{"compound": "YCoBN", "space_group": "P4/nmm", "method": "r²SCAN", "E above hull [meV/atom]": 0.0, "cohesive energy [eV atom⁻¹]": 6.11, "Fermi-level density of states [per eV per atom]": 0.23, "γ_bare [mJ/(mol K²)]": 2.12, "ρ_calc [g/cc]": 6.40}
{"compound": "Ir5Mn", "space_group": "Cmmm, no. 65", "method": "PBEsol+DMFT", "Sommerfeld parameter γ [mJ/(mol K²)]": 27.894}
{"compound": "Zn2MnRa2As2O2", "space_group": "I4/mmm, no. 139", "method": "r²SCAN", "E above hull [meV/atom]": 9, "cohesive energy [eV atom⁻¹]": 3.74, "Fermi-level density of states [per eV per atom]": 0.05, "γ_bare [mJ/(mol K²)]": 1.08, "ρ_calc [g/cc]": 7.41, "spin-orbit-corrected formation energy per atom [eV atom⁻¹]": -1.458}
{"compound": "Ca2Ag2Ga", "space_group": "C2/m", "method": "r²SCAN", "E above hull [meV/atom]": 47, "cohesive energy [eV atom⁻¹]": 2.90, "Fermi-level density of states [per eV per atom]": 0.58, "γ_bare [mJ/(mol K²)]": 6.85, "ρ_calc [g/cc]": 5.01}
{"compound": "BaPd", "space_group": "Cmcm", "method": "r²SCAN", "phonon entropy at 50 K [J/(mol K)]": 24.4, "phonon entropy at 100 K [J/(mol K)]": 52.6, "phonon entropy at 200 K [J/(mol K)]": 85.4, "phonon entropy at 298 K [J/(mol K)]": 105.0, "phonon entropy at 600 K [J/(mol K)]": 139.6, "phonon entropy at 1000 K [J/(mol K)]": 165.2}
{"compound": "Ti2MnPt2CoAl2", "space_group": "C222", "system": "P-4m2 order", "method": "PBEsol+DMFT", "Sommerfeld parameter γ [mJ/(mol K²)]": 22.160}
{"compound": "WV2Si6", "space_group": "C222, no. 21", "method": "PBEsol+DMFT", "Sommerfeld parameter γ [mJ/(mol K²)]": 12.402}
{"compound": "Zn2Ni2Co4C", "space_group": "P4/mmm, no. 123", "method": "PBEsol+DMFT", "Sommerfeld parameter γ [mJ/(mol K²)]": 111.06}
{"compound": "W2VSnS8", "space_group": "Imm2", "system": "-1.5% biaxial strain in the (010) plane", "method": "PBEsol+DMFT", "Sommerfeld parameter γ [mJ/(mol K²)]": 35.16}
{"compound": "LaRhGa4Ge2", "space_group": "P4/mmm", "method": "r²SCAN", "E above hull [meV/atom]": 23, "cohesive energy [eV atom⁻¹]": 4.11, "Fermi-level density of states [per eV per atom]": 0.29, "γ_bare [mJ/(mol K²)]": 5.44, "ρ_calc [g/cc]": 7.28}
{"compound": "TiP-type ZrAs", "space_group": "P63/mmc, no. 194", "method": "r²SCAN", "E above hull [meV/atom]": 0.0, "cohesive energy [eV atom⁻¹]": 5.61, "Fermi-level density of states [per eV per atom]": 0.34, "γ_bare [mJ/(mol K²)]": 1.60, "ρ_calc [g/cc]": 6.73}
{"compound": "PtRh8Y3", "space_group": "R-3m, no. 166", "method": "r²SCAN", "E above hull [meV/atom]": 0.0, "cohesive energy [eV atom⁻¹]": 5.80, "Fermi-level density of states [per eV per atom]": 0.74, "γ_bare [mJ/(mol K²)]": 21.0, "ρ_calc [g/cc]": 10.32, "spin-orbit-corrected formation energy per atom [eV atom⁻¹]": -0.663}